crystal, space group, theory, result
Mg₂RhAu, P4/mmm, PBEsol with spin–orbit coupling, critical temperature for superconductivity with Coulomb parameter μ* = 0.10 0.00 K; critical temperature for superconductivity with Coulomb parameter μ* = 0.16 0.00 K
Na2CrSnBr6, P1, r2SCAN+U+rVV10, EFG tensor eigenvalue V_zz for Cr -8.20 ×10²¹ V/m²; asymmetry parameter η of the Cr EFG tensor 0.04; abs(C_Q) for Cr 29.7 MHz; position of the highest-frequency peak in the chromium NQR spectrum 14.9 MHz; EFG tensor eigenvalue V_zz for Sn -6.92 ×10²¹ V/m²; asymmetry parameter η of the Sn EFG tensor 0.06